Simulation summary

WSi3C4 (space group P3m1) by PET-OMAD-S (machine-learned potential) (remark: without LO-TO splitting) => highest phonon wavenumber at q = 0 (without LO–TO splitting) 844 cm-1
NSbTh (space group #129), spin-unpolarized by DFT (r2SCAN) => cell volume per atom 23.6 Å³ per atom
FeInO4Zn (space group #160) by r²SCAN+U => density 6.00 g/cm3, energy relative to the most stable decomposition products 10 meV/atom
NNaO3 (space group #13) by DFT (r2SCAN) => density 2.24 g/cm3, crystal binding energy relative to isolated atoms 3.87 eV/atom [experiment: NNaO3 (R-3c): cohesive energy 1795.4 kJ/mol (enthalpy of atomisation at 298.15 K); NNaO3 (soda nitre, R-3c): density 2.3 g/cm³]